Computed values

* η-carbide-type Ti3Zn3O: r2SCAN wavelength (dip in reflectance) 460 nm, reflectance (dip in reflectance) 44 %
* CeRh (Cmcm, #63): r2SCAN wavelength (dip in reflectance) 670 nm, reflectance (dip in reflectance) 52 %
* LaYGa2Al2 (P-3m1, #164): r2SCAN wavelength (dip in reflectance) 620 nm, reflectance (dip in reflectance) 39 %
* Ba2InO4 (I4/mmm): r2SCAN wavelength (dip in reflectance) 430 nm, reflectance (dip in reflectance) 4 %
* LaNiCuSn2 (P4/nmm, #129): r2SCAN wavelength (dip in reflectance) 420 nm, reflectance (dip in reflectance) 42 %
* SrMgGa2Si (Imm2, #44): r2SCAN wavelength (dip in reflectance) 690 nm, reflectance (dip in reflectance) 47 %
* SrMgRhZn2 (P4/mmm, #123): r2SCAN wavelength (dip in reflectance) 420 nm, reflectance (dip in reflectance) 33 %
* Y2Ni3CuSn4 (P-4m2): r2SCAN wavelength (dip in reflectance) 600 nm, reflectance (dip in reflectance) 41 %